[r2SCAN with spin–orbit coupling] ordered InAs0.75P0.25 (P-43m, cubic), electron transport (remark: The undoped crystal's own electrons and holes change the coefficient by 10 μV/K or more up to 10¹⁸ per cm³ at 900 K, and the second set's often at heavier doping and lower temperature too. Those values hang on the gap, and on giving electrons and holes the same relaxation time. r2SCAN usually makes a gap too narrow. HSE06 gives these bands a gap of 0.57 eV): Seebeck coefficient at 300 K and a carrier concentration of 1e+18 cm⁻³ = -94 uV/K, Seebeck coefficient at 300 K and a carrier concentration of 1e+19 cm⁻³ = -35 uV/K